DFT results

With PET-OMat-S (machine-learned potential), we obtain for Hf2GeSi3 (space group C2, no. 5) a unit cell volume of 200.1 Å³ and a number of formula units Z of 2. Calculations on In6AlGa3P10 (space group Pm, no. 6) with DFT-r2SCAN yield a unit cell volume of 471.9 Å³ and a number of atoms in the cell of 20. With DFT-PBEsol, we obtain for PbGe5Si2 (space group Pmm2, no. 25) a unit cell volume of 191.2 Å³ and a number of formula units Z of 1. Calculations on HfZrTi2W8 (space group P3m1, no. 156) with DFT-PBE yield a unit cell volume of 216.1 Å³, a number of formula units Z of 1 and a volume per atom of 18.01 Å³. With PET-MAD-S 1.6 (machine-learned potential), we obtain for In2Ga4AlSb7 (space group R3m, no. 160) a unit cell volume (hexagonal axes, 42 atoms) of 1291 Å³. With mBEEF, we obtain for ordered BaSe0.25Te0.75 (space group Cmmm, no. 65) a unit cell volume of 684.5 Å³ and a number of atoms in the cell of 16. Calculations on YbNi4B (space group P6/mmm) with DFT-r2SCAN yield a unit cell volume (12 atoms) of 144.1 Å³ and a volume per atom of 12.01 Å³. With SevenNet-0 (machine-learned potential), we obtain for Nb2O5 (space group Cmmm, no. 65) a unit cell volume of 201.9 Å³ and a number of formula units Z of 2. Calculations on MgFeO2 (space group P4/mmm) with DFT-r2SCAN yield a unit cell volume of 38.20 Å³ and a number of formula units Z of 1. Calculations on ZrTiFeAl3 (space group R3m, no. 160) with AM05 yield a unit cell volume (hexagonal axes) of 279.5 Å³ and a number of atoms in the cell of 18. Calculations on Y2Zn2Te (space group P-6m2, no. 187) with DFT-HSE06 yield a unit cell volume of 123.1 Å³ and a number of formula units Z of 1. Calculations on Hf4CS (space group P-6m2, no. 187) with DFT-r2SCAN yield a unit cell volume of 212.2 Å³ and a number of atoms in the cell of 12. Calculations on Ba24IrSb7(BO3)8 (space group P-3m1, no. 164) with HSEsol yield a unit cell volume of 1505 Å³, a number of atoms in the cell of 64 and a volume per atom of 23.51 Å³. Calculations on Pd2HfIn (space group Fm-3m, no. 225) with PBE+D3 yield a unit cell volume of 277.8 Å³ and a number of formula units Z of 4. With DFT (LDA), we obtain for SnSSe (space group P3m1, no. 156) a unit cell volume (6 atoms) of 139.1 Å³. With DFT-PBEsol, we obtain for PtNiSi (space group P3m1, no. 156) a unit cell volume of 79.21 Å³ and a number of atoms in the cell of 6.